Calculated properties

At the r²SCAN level, Mg4AgIn2 (Cmmm) shows a worst-axis ρ$_{0λ}$ of 16.8 ×10⁻¹⁶ Ω m².
At the r²SCAN level, Mg2MnCr3S8 (R-3m) shows a worst-axis ρ$_{0λ}$ of 97.3 ×10⁻¹⁶ Ω m² and a degree of transport spin polarisation of 100 %.
According to r²SCAN, orthorhombic Au$_{4}$ZnGa (Cmc2$_{1}$) has a worst-axis ρ$_{0λ}$ of 18.3 ×10⁻¹⁶ Ω m².
According to r²SCAN, orthorhombic MgIn$_{6}$Ga$_{2}$ (Immm) has a worst-axis ρ$_{0λ}$ of 13.5 ×10⁻¹⁶ Ω m².
According to r²SCAN, Ba2CuAg (Pmc21) has a worst-axis ρ$_{0λ}$ of 35.7 ×10⁻¹⁶ Ω m².
At the r²SCAN level, orthorhombic ScZrAl$_{2}$ (Cmmm) shows a worst-axis ρ$_{0λ}$ of 15.7 ×10⁻¹⁶ Ω m².
At the r²SCAN level, Y3Pt2Zn (P4/mmm) shows a worst-axis ρ$_{0λ}$ of 30.1 ×10⁻¹⁶ Ω m².
At the r2SCAN+rVV10 level, orthorhombic MoTe$_{2}$ shows a worst-axis ρ$_{0λ}$ of 138 ×10⁻¹⁶ Ω m².
According to r2SCAN+rVV10, monoclinic Y$_{4}$CuAt$_{5}$ (C2/m) has a worst-axis ρ$_{0λ}$ of 161 ×10⁻¹⁶ Ω m².
According to r²SCAN, hexagonal YZnSi (P$\bar{6}$m2) has a worst-axis ρ$_{0λ}$ of 17.2 ×10⁻¹⁶ Ω m².
According to r²SCAN, La6Ag3Au (P21/m) has a worst-axis ρ$_{0λ}$ of 43.4 ×10⁻¹⁶ Ω m².
At the r2SCAN+rVV10 level, rhombohedral CaCu (R$\bar{3}$m) shows a worst-axis ρ$_{0λ}$ of 15.6 ×10⁻¹⁶ Ω m².
According to r²SCAN, rhombohedral VMn$_{4}$Co$_{10}$Ge$_{5}$ (R$\bar{3}$m) has a worst-axis ρ$_{0λ}$ of 57.3 ×10⁻¹⁶ Ω m² and a degree of transport spin polarisation of 100 %.
At the r²SCAN level, hexagonal Ba$_{4}$CaInAl$_{5}$ (P$\bar{6}$m2) shows a worst-axis ρ$_{0λ}$ of 31.6 ×10⁻¹⁶ Ω m².
At the r²SCAN level, orthorhombic SrAg$_{2}$In$_{4}$ (Pnma) shows a worst-axis ρ$_{0λ}$ of 30.1 ×10⁻¹⁶ Ω m².
At the r2SCAN+rVV10 level, monoclinic Sr$_{3}$IrSb$_{3}$ (C2/m) shows a worst-axis ρ$_{0λ}$ of 135 ×10⁻¹⁶ Ω m².
According to r2SCAN+rVV10, rhombohedral La$_{8}$PtAs$_{3}$Te$_{4}$ (R$\bar{3}$m) has a worst-axis ρ$_{0λ}$ of 51.9 ×10⁻¹⁶ Ω m² and a degree of transport spin polarisation of 9 %.
According to r²SCAN, orthorhombic Ca$_{2}$Au$_{5}$Zn$_{4}$ (Immm) has a worst-axis ρ$_{0λ}$ of 24.9 ×10⁻¹⁶ Ω m².
At the r²SCAN level, orthorhombic Cu$_{4}$Au$_{11}$Zn$_{9}$ (Cmmm) shows a worst-axis ρ$_{0λ}$ of 13.1 ×10⁻¹⁶ Ω m².
According to r²SCAN, monoclinic Pd$_{2}$Pt$_{3}$Sn$_{2}$ (C2/m) has a worst-axis ρ$_{0λ}$ of 15.8 ×10⁻¹⁶ Ω m².
According to r²SCAN, DyNiIn (P-62m) has a worst-axis ρ$_{0λ}$ of 20.6 ×10⁻¹⁶ Ω m².
According to r²SCAN, rhombohedral LaPdPt$_{2}$ (R$\bar{3}$m) has a worst-axis ρ$_{0λ}$ of 28.7 ×10⁻¹⁶ Ω m².
At the r²SCAN level, orthorhombic Ca$_{5}$Pt (Pnma) shows a worst-axis ρ$_{0λ}$ of 32.4 ×10⁻¹⁶ Ω m².
According to r²SCAN, BaIrAl2 (Cmcm) has a worst-axis ρ$_{0λ}$ of 61.8 ×10⁻¹⁶ Ω m².
According to r²SCAN, orthorhombic SrPtSn (Pnma) has a worst-axis ρ$_{0λ}$ of 32.7 ×10⁻¹⁶ Ω m².
According to r²SCAN, orthorhombic CaYNi$_{2}$In$_{4}$ (Amm2) has a worst-axis ρ$_{0λ}$ of 19.6 ×10⁻¹⁶ Ω m².
At the r²SCAN level, orthorhombic Mg$_{5}$RhIr$_{2}$ (Pbam) shows a worst-axis ρ$_{0λ}$ of 44.5 ×10⁻¹⁶ Ω m².
At the r²SCAN level, triclinic Li$_{5}$Cr$_{2}$N$_{5}$ (P$\bar{1}$) shows a worst-axis ρ$_{0λ}$ of 611 ×10⁻¹⁶ Ω m² and a degree of transport spin polarisation of 100 %.
According to r²SCAN, MgAgAl (Pnma) has a worst-axis ρ$_{0λ}$ of 16.5 ×10⁻¹⁶ Ω m².
According to r²SCAN, orthorhombic TaVCr (Imma) has a worst-axis ρ$_{0λ}$ of 16.8 ×10⁻¹⁶ Ω m².
At the r²SCAN level, monoclinic CoTi$_{5}$N$_{6}$ (C2/m) shows a worst-axis ρ$_{0λ}$ of 67.8 ×10⁻¹⁶ Ω m².
According to r2SCAN+rVV10, monoclinic Ba$_{6}$Au$_{3}$IBr$_{2}$ (C2/m) has a worst-axis ρ$_{0λ}$ of 499 ×10⁻¹⁶ Ω m².